First-principles data

At the PET-OMat-S (machine-learned potential) level, SrRh₂Si₂ (space group I4/mmm) shows a cell volume (Z = 2) of 182.4 Å³ and a volume per atom of 18.24 Å³.
At the PET-MAD-S 1.6 (machine-learned potential) level, In₂GaAl₂Sb₅ (space group R3m) shows a conventional cell volume (hexagonal axes) of 946.2 Å³ and a number of formula units Z of 3.